DFT results

At the vdW-DF-C09 level, Mn3Te4 in No. 166 (remark: another spin order may be lower) shows a magnetic moment of 12.80 μB/formula unit.
According to GGA-PBEsol, CuZn5O6 in P3m1 has a total spin moment per formula unit of 0.40 μB.
At the PBEsol+SOC level, MgFePt2 in P4/mmm (remark: other calculations of this phase find no net moment) shows a net moment per formula unit of 3.47 μB.
At the r²SCAN level, Ce3Y5O13 in No. 148 (remark: the magnetic order is undecided) shows a magnetic moment of 1.00 μB per formula unit.